Hf3C2F (P-3m1) by DFT-r2SCAN → unit cell volume 79.75 Å³, number of formula units Z 1
CdPo (cadmium polonide) (F-43m) by r2SCAN+rVV10 → unit-cell volume 301.6 Å³, number of formula units Z 4
CsRb2NaF4 (Imm2) by DFT-HSE06 → conventional cell volume 357.0 Å³, number of atoms in the cell 16
La2Al2Ge (Cmcm) by r2SCAN+rVV10 → volume of the conventional unit cell 512.6 Å³, number of atoms in the cell 20
MnNi2Ga (P4/mmm) by DFT-HSE06 (remark: doubtful: it relaxed to a cell whose proportions differ from the given one's by over 8%) → volume of the conventional unit cell 49.99 Å³, number of formula units Z 1
C54 titanium digermanide (Fddd) by MS2 → unit cell volume (Z = 8) 372.9 Å³, volume per atom 15.54 Å³
Ca2AsBr (P3m1) by PET-OMat-S (machine-learned potential) → unit-cell volume (4 atoms) 129.0 Å³
Y2Pt4MgGa (P-3m1) by DFT-r2SCAN → volume of the unit cell (Z = 1) 152.0 Å³
Hg4Mg2SeTe5 (Cm) by DFT-r2SCAN → cell volume (Z = 2) 809.2 Å³, volume per atom 33.72 Å³
W3Re (Immm) by EAM (force field) → cell volume (Z = 2) 121.1 Å³
Rb2U3TaO12 (C2/m) by r2SCAN+U → volume of the conventional unit cell (Z = 2) 664.2 Å³
Ru7Pt (P4/mmm) by SevenNet-0 (machine-learned potential) → unit cell volume 113.8 Å³, number of formula units Z 1, volume per atom 14.22 Å³
TeO2 (tellurium dioxide) (P41212) by r2SCAN+rVV10 → volume of the conventional unit cell (Z = 8) 446.6 Å³
V4MnRu (P4/mmm) by PET-MAD-S 1.6 (machine-learned potential) → unit cell volume 76.25 Å³, number of atoms in the cell 6
Zn2Pd3Pt3 (Pmmm) by SevenNet-0 (machine-learned potential) → cell volume V 121.5 Å³, number of atoms in the cell 8
fluorite-type SnO2 (Fm-3m) by DFT-PBEsol → unit cell volume 131.8 Å³, number of formula units Z 4, volume per atom 10.99 Å³